r2SCAN+rVV10 run on KPt2In2 (I4/mmm) finished: unit cell volume (10 atoms) = 231.7 Å³, volume per atom = 23.17 Å³
r2SCAN run on Fe6AlGe (P4/mmm) finished: unit cell volume = 96.96 Å³, number of atoms in the cell = 8